Computed values

TmAgSn (space group P6₃mc, #186); DFT (r2SCAN); imaginary part of the interband dielectric function at 3 eV: 13; imaginary part of the interband dielectric function at 5 eV: 7.7
Zr₂Fe₃Ru (space group P6₃/mmc, #194); DFT (r2SCAN); imaginary part of the interband dielectric function at 0.5 eV: 70; imaginary part of the interband dielectric function at 0.75 eV: 56; imaginary part of the interband dielectric function at 1 eV: 44; imaginary part of the interband dielectric function at 1.25 eV: 35; imaginary part of the interband dielectric function at 1.5 eV: 35; imaginary part of the interband dielectric function at 2 eV: 30